compound  space group  theory  atomic volume [Å³/atom]
Eu3GeS4Br2  R3  r2SCAN+rVV10  28.3